DFT results

Q: What does r2SCAN give for BiAl(BO3)2 (C2) (at 300 K)?
A: The median group velocity of heat-carrying phonons along the direction of lowest thermal conductivity is 1.4 km s⁻¹.

Task: estimate the HSE06 result for a neutral vacancy on the Se sublattice (site 1 of 2) in orthorhombic MgPb$_3$S$_2$Se$_2$ (Pmm2, orthorhombic) (calculated in a cell of 32 atoms).
Answer: calculated width of the largest electronic gap close to E$_F$ 0.649 eV and calculated electronic gap between occupied and empty levels 0.649 eV

Task: estimate the r2SCAN+rVV10 result for P6322 BaAl2O4(10-10) on R-3 MnTiO3(0001), fit 2.
Answer: work of interfacial separation 2.26 J m-2, smallest cross-interface atomic separation 1.98 Å and interface dipole (ID) 1.08 eV

Task: estimate the PBEsol result for tetragonal MoPt$_2$Co (P4/mmm, tetragonal) (remark: doubtful: differences from other cells or methods may come from unequal k-meshes, smearings or other settings; without LO-TO splitting).
Answer: maximum zone-center phonon frequency (no LO-TO splitting) 257 1/cm

Task: estimate the r2SCAN result for monoclinic Mn$_2$Pd$_5$Au$_5$ (C2/m, monoclinic).
Answer: shear modulus of elasticity 49.1 GPa, Young's modulus 134 GPa, ν 0.36, density 14.1 g/cm3, bulk modulus (K) 159 GPa and universal anisotropic index 0.74

Q: What does r2SCAN+rVV10 give for K2Rh2USe6 (C2/m)?
A: The energy above the convex hull is 42 meV/atom, the cohesion energy is 4.32 eV atom⁻¹, the density is 5.83 g/cm3 and the E$_{form}$ (SOC) is -1.071 eV atom⁻¹.

Q: What does r2SCAN give for NdRu2Ge2 (I4/mmm)?
A: The C$_{11}$ is 236 GPa, the C$_{12}$ is 106 GPa, the C$_{13}$ is 87.7 GPa, the C$_{33}$ is 196 GPa, the C$_{44}$ is 66.5 GPa and the C$_{66}$ is 93.7 GPa.

Task: estimate the r2SCAN+rVV10 result for monoclinic ZnAs$_2$F$_8$ (C2/c, monoclinic).
Answer: mean Bader basin volume V$_{Bader}$ of Zn 8.8 Å³, mean Bader basin volume V$_{Bader}$ of As 13.8 Å³ and mean Bader basin volume V$_{Bader}$ of F 13.9 Å³

Q: What does r2SCAN give for tetragonal Hf$_2$ZrNi$_4$Bi$_4$ (I-42m, tetragonal)?
A: The gravimetric heat capacity at constant volume (298 K) is 0.172 J g⁻¹ K⁻¹.

Task: estimate the r2SCAN shifted to the HSE06 gap result for rhombohedral Tm$_6$PuO$_{12}$ (R-3, rhombohedral) (remark: 4f levels left out).
Answer: calculated offset of the absorption onset above the band gap 0.76 eV, direct absorption edge (α = 10 μm⁻¹) 4.20 eV, direct absorption coefficient at 589 nm 0.00 per μm and ideal solar cell efficiency for a 0.5 μm thick absorber with direct absorption only 2.2 %

Q: What does r2SCAN+U give for SrNi2F6 (P-31m)?
A: The bulk modulus K is 79 GPa.

Q: What does r2SCAN+rVV10 give for a film of R-3m PdCoO$_2$ (0001) on P2$_1$3 RuSi (100)?
A: The smallest cross-interface atomic separation is 2.34 Å and the interface dipole (ID) is -0.0754 eV.